r2SCAN meta-GGA predicts that tetragonal Hf$_{2}$CuIn (space group P4/mmm) has a cell volume of 75.69 Å³ and a number of atoms in the cell of 4.
GGA-PBE predicts that NiPS3 (space group C2/m) has a cell volume (20 atoms) of 430.8 Å³ and a volume per atom of 21.54 Å³.